With r2SCAN+rVV10 with HSE06 band edges, we obtain for an orthorhombic MoO₃(100)/cubic MgO(100) stack a valence band discontinuity ΔEv (positive if higher in the film) of -1.49 eV and a conduction band discontinuity ΔEc (positive if higher in the film) of -4.97 eV. With r2SCAN+rVV10 with HSE06 band edges, we obtain for an InSe(0001) (P6₃/mmc)/orthorhombic Rb₂PtS₂(011) stack a valence band discontinuity ΔEv (positive if higher in the film) of -0.695 eV and a conduction band discontinuity ΔEc (positive if higher in the film) of -1.98 eV. Calculations on a monoclinic As₂Te₃(100)/orthorhombic BaTiO₃(100) stack with r2SCAN+rVV10 with HSE06 band edges yield a valence band discontinuity ΔEv (positive if higher in the film) of 2.10 eV and a conduction band discontinuity ΔEc (positive if higher in the film) of -0.75 eV. With r2SCAN+rVV10 with HSE06 band edges, we obtain for a tetragonal SrS₂(001)/cubic Na₂Te(111) stack a valence band discontinuity ΔEv (positive if higher in the film) of -1.57 eV and a conduction band discontinuity ΔEc (positive if higher in the film) of -1.92 eV.